Crystal  Space group  Functional  Result
TaWMo  Fmm2  GGA-PBE  unit cell volume (Z = 4) 200.1 Å³
V5Cu  P2/m  GGA-PBEsol  unit cell volume (6 atoms) 76.06 Å³; volume per atom 12.68 Å³
ScMn4Al8  I4/mmm  SevenNet-0 (machine-learned potential)  unit-cell volume 384.7 Å³; number of atoms in the cell 26
LiCu2BiS4  I-42m  r2SCAN+SOC  cell volume 334.5 Å³; number of atoms in the cell 16; volume per atom 20.90 Å³